Simulation summary

Sc7Zr2 (P-31m)
functional: DFT (r2SCAN)
ε_1 at 633 nm: -1.8
absorptive part ε_2 of the complex permittivity for 633 nm light: 16